Calculated properties

| formula | space group | system | theory | remark | result |
|---|---|---|---|---|---|
| Co3InSn2 | P6/mmm | - | r2SCAN | - | electrons per atom (filled shells, Sn 5s) 1.4; band centre from the Fermi level (filled shells, Sn 5s) -7.89 eV; electrons per atom (filled shells, Sn 5p) 2.8; band centre from the Fermi level (filled shells, Sn 5p) -3.75 eV |
| lithium radium vanadium fluoride (LiRaVF6) | C2 | - | r2SCAN+U | - | Curie temperature 0.31 K; mean field temperature 0.39 K; Curie Weiss temperature 0.39 K; magnon bandwidth 0.17 meV; spin wave stiffness 0.63 meV Å²; exchange stiffness 0.00 pJ/m |
| intermetallic YNiGa4 | Cmcm | - | r2SCAN | - | superconducting temperature at other mu star (0.10) 1.1 K; superconducting temperature at other mu star (0.16) 0.25 K |
| Zr3Rh4 | R-3 | - | r2SCAN | - | wavelength (dip in reflectance) 430 nm; reflectance (dip in reflectance) 49 % |
| Ba4NTe2 | I4/mmm | - | r2SCAN+rVV10 | - | permittivity at 633 nm (ε1) 3.7; permittivity at 633 nm (ε2) 1.1 |
| calcium aluminum telluride (CaAl2Te4) | P4/nbm | Te antisite on the Al site, Wyckoff 2d, x = 0.75, y = 0.25, z = 0.5 | r2SCAN+rVV10 with HSE06 band edges | - | zero phonon line (hole capture at charge 0) 0.99 eV; relaxation energy (hole capture at charge 0) 0.42 eV; mean phonon energy (hole capture at charge 0) 15 meV; lower bound on the Huang Rhys factor (hole capture at charge 0) 28.3; classical barrier to nonradiative capture (hole capture at charge 0) 0.20 eV; emission peak if radiative (hole capture at charge 0) 0.58 eV |
| intermetallic SrPdIn2Sn | I4mm | - | r2SCAN | - | interband ε2 (0.5 eV) 21; interband ε2 (0.75 eV) 13; interband ε2 (1 eV) 11; interband ε2 (1.25 eV) 19; interband ε2 (1.5 eV) 18; interband ε2 (2 eV) 29 |
| cesium silver tantalum selenide (Cs2AgTaSe4) | Fddd | - | PBEsol | - | energy of formation -0.95 eV per atom |
| Rb3KHg2F9 | P-3m1 | - | r2SCAN | - | mean spins with what they induce (Hg) 0.35 μB |
| Na2ZnSi | Cmcm | - | r2SCAN | - | interband onset 0.39 eV; sunlight absorbed by an opaque piece 57 %; daylight through a 10 nm film 20 %; width of hyperbolic range 0.00 eV; mean interband ε2 from 800 to 2500 nm 3.3 |
| chromium germanium carbide MAX phase | - | double counting: fixed, bands: r2scan, kelvin: 600 | r2SCAN+DMFT at 600 K with a fixed double counting | - | magnetic ions' share of the states at the poorer edge of the gap by DMFT, taken as 0 if there is no gap or a wide band sets it 0.00 % |
| intermetallic Zr5Co2Ga | I4/mcm | - | r2SCAN | - | mean Bader charge (Zr) 1.13 e; mean Bader charge (Co) -1.88 e; mean Bader charge (Ga) -1.89 e |
| zirconium triselenide | Cmcm | mobile electrons | HSE06 + SOC | - | highest power factor over relaxation time (300 K) 21 ×10¹⁰ W/(m K² s); highest power factor over relaxation time (600 K) 51 ×10¹⁰ W/(m K² s); highest power factor over relaxation time (900 K) 100 ×10¹⁰ W/(m K² s) |
| strontium metatantalate | C2/m | temp. 600 K | r2SCAN | - | frequency below which heat is carried (50%) 59 cm-1; frequency below which heat is carried (90%) 363 cm-1 |
| ordered Hg0.5Cd0.5S | P3m1 | - | r2SCAN + SOC | The undoped crystal's own electrons and holes change the coefficient by 10 μV/K or more up to 10¹⁸ per cm³ at 600 K and up to 10¹⁹ at 900 K, and the second set's often at heavier doping and lower temperature too. Those values, of which some even have their sign reversed, hang on the gap, and on giving electrons and holes the same relaxation time. r2SCAN usually makes a gap too narrow. HSE06 gives these bands a gap of 1.17 eV | undoped conductivity over relaxation time (a, 600 K) 0.019 ×10¹⁸ per Ω m s; undoped conductivity over relaxation time (a, 900 K) 0.21 ×10¹⁸ per Ω m s; undoped conductivity over relaxation time (c, 600 K) 0.016 ×10¹⁸ per Ω m s; undoped conductivity over relaxation time (c, 900 K) 0.18 ×10¹⁸ per Ω m s |
| SrZn5 | Pnma | (100) surface, ending in Sr over 2 Zn | r2SCAN | - | work function 2.62 eV |